Simulation summary

| crystal | space group | method | result |
|---|---|---|---|
| RhBaP | Cmce | DFT-r2SCAN | elastic constant C44 51.7 GPa; elastic constant C55 13.2 GPa; elastic constant C66 11.3 GPa |
| PdZrSr2O6 | Fm-3m | DFT-PBEsol | polycrystalline Poisson's ratio ν (Hill average) 0.274; longitudinal wave velocity of the polycrystalline aggregate 6.970 km/s; transverse sound velocity v_t of the polycrystalline aggregate 3.890 km/s; Debye temperature derived from elastic moduli 551.0 K |